Computed values

Mn3PSe8 (R-3m) was studied in r²SCAN+rVV10, where its theoretical minimum vertical gap between the valence and conduction bands equals 0.11 eV.

Within r²SCAN+rVV10, C6H24I2N4O2 (P21/c) is found to have a theoretical minimum vertical gap between the valence and conduction bands of 4.77 eV and a theoretical Eg (with SOC) of 4.62 eV.

Within HSE06, Rb2Li2HfTe4 (C222, #21) is found to have a theoretical minimum vertical gap between the valence and conduction bands of 2.51 eV, a theoretical Eg (with SOC) of 2.38 eV and a theoretical minimum vertical band gap in the presence of SOC of 2.47 eV.

Within HSE06, SrY2Si3O10 (P21/m, #11) is found to have a theoretical minimum vertical gap between the valence and conduction bands of 6.57 eV and a theoretical Eg (with SOC) of 6.45 eV.

Within HSE06, In4SnO7 (Pmn21, #31) is found to have a theoretical minimum vertical gap between the valence and conduction bands of 2.90 eV and a theoretical Eg (with SOC) of 2.04 eV.

Within r²SCAN, LaHoS3 (P21/m, #11) (remark: 4f levels left out) is found to have a theoretical minimum vertical gap between the valence and conduction bands of 1.07 eV.

ordered Mg0.5Hg0.25Zn0.25S (I-42m, #121) was studied in HSE06, where its theoretical minimum vertical gap between the valence and conduction bands equals 2.79 eV and its theoretical Eg (with SOC) equals 2.77 eV.

Within HSE06, BiAl(BO3)2 (R-3, #148) is found to have a theoretical minimum vertical gap between the valence and conduction bands of 5.80 eV and a theoretical Eg (with SOC) of 4.46 eV.

ScSbO4 (I41md, #109) was studied in HSE06, where its theoretical minimum vertical gap between the valence and conduction bands equals 3.03 eV, its theoretical Eg (with SOC) equals 3.04 eV and its theoretical minimum vertical band gap in the presence of SOC equals 3.04 eV.

Within HSE06, Rb3MgH5 (I4/mcm, #140) is found to have a theoretical minimum vertical gap between the valence and conduction bands of 4.10 eV and a theoretical Eg (with SOC) of 4.04 eV.

Within HSE06, C15H20O2 (Cc, #9) is found to have a theoretical minimum vertical gap between the valence and conduction bands of 5.05 eV and a theoretical Eg (with SOC) of 5.03 eV.

Within r²SCAN, KLiSeO3·2H2O (P1, #1) is found to have a theoretical minimum vertical gap between the valence and conduction bands of 5.44 eV.

CaAl2O4 (P21/m) was studied in HSE06, where its theoretical minimum vertical gap between the valence and conduction bands equals 6.95 eV.

Within HSE06, wurtzite-stannite Cu2MnGeS4 is found to have a theoretical minimum vertical gap between the valence and conduction bands of 2.06 eV. When it is measured, the band gap is 1.9 eV.

Within GW (G₀W₀@HSE06), Ba2TiSe2S2 (I4/mmm) is found to have a theoretical minimum vertical gap between the valence and conduction bands of 0.81 eV, a spectral weight of the quasiparticle peak at the VBM of 0.75 and a QP weight at the CBM of 0.72.

Within HSE06, C2H12N6O8S2Zn (I-42d, #122) is found to have a theoretical minimum vertical gap between the valence and conduction bands of 6.54 eV and a theoretical Eg (with SOC) of 6.54 eV.